tetragonal CdIn<sub>2</sub>PbP<sub>4</sub> in I-4 by r2SCAN+rVV10 -> total spin moment 0.00 μB per formula unit
rhombohedral Cs<sub>2</sub>UNb<sub>3</sub>O<sub>12</sub> in R-3m by r2SCAN -> total spin moment 0.59 μB per formula unit
tetragonal TaAl<sub>2</sub>Ge in I4/mmm by r2SCAN -> total spin moment 0.00 μB per formula unit
monoclinic MnTi<sub>6</sub>S<sub>12</sub> in C2/m by r2SCAN -> total spin moment 3.51 μB per formula unit
tetragonal PrMn<sub>2</sub>GeSi in I4mm by HSE06 (remark: other calculations of this phase find no net moment) -> total spin moment 10.28 μB per formula unit
cubic Nb<sub>3</sub>Au in Pm-3n by vdW-DF2 -> total spin moment 0.00 μB per formula unit
hexagonal CrMn<sub>3</sub>O<sub>8</sub> in P6<sub>3</sub>mc by r2SCAN -> total spin moment 11.00 μB per formula unit
VIn4 in Im-3m by r2SCAN (remark: another spin order may be lower) -> total spin moment 1.00 μB per formula unit
orthorhombic NaCd<sub>2</sub>AlO<sub>4</sub> in Pmn2<sub>1</sub> by r2SCAN -> total spin moment 0.00 μB per formula unit
cubic Sc<sub>6</sub>Ir<sub>7</sub>Ga<sub>16</sub> in Fm-3m by r2SCAN -> total spin moment 0.00 μB per formula unit
trigonal BaIrPtO<sub>6</sub> in P312 by PBEsol (remark: other calculations of this phase find no net moment) -> total spin moment 1.42 μB per formula unit
LiFeO2 in Pnma by HSE06 -> total spin moment 0.00 μB per formula unit
orthorhombic WCrRhIr in Pmmm by r2SCAN -> total spin moment 0.00 μB per formula unit
HfTiC2 in R-3m by PBE -> total spin moment 0.00 μB per formula unit
orthorhombic PbO in Aem2 by r2SCAN+rVV10 -> total spin moment 0.00 μB per formula unit
Fe3GaO6 in Pna21 by HSE06 -> total spin moment 0.00 μB per formula unit